First-principles data

PBE+U gives KFeTi3O8 (potassium iron titanium oxide) [No. 8] a cell volume V (Z = 2) of 314.1 Å³.
PET-OMat-S (machine-learned potential) predicts that intermetallic CoNiFe6 [No. 65] has a cell volume V (16 atoms) of 183.1 Å³.
TM gives SrAuAs (strontium gold arsenide) [No. 194] a cell volume V (6 atoms) of 144.6 Å³.
PBE+U gives K8VO6 (potassium vanadium oxide) [No. 36] a volume of the conventional unit cell of 1288 Å³, a number of atoms in the cell of 60 and a volume per atom of 21.47 Å³.